First-principles data

PtSi16Ti15 in Cm, single platinum impurity atom by DFT-r2SCAN (remark: with the Pt on Si) => heat of solution of the dopant -0.20 eV, heat of solution of the dopant at saturation 1.41 eV, change of volume by one atom of the dopant 7.2 Å³, binding energy of the dopant with a vacancy 0.44 eV
Ge24MnPt11 in P2/m, single manganese impurity atom by DFT-r2SCAN => heat of solution of the dopant 0.22 eV, heat of solution of the dopant at saturation 0.72 eV, change of volume by one atom of the dopant -0.7 Å³, binding energy of the dopant with a vacancy 0.36 eV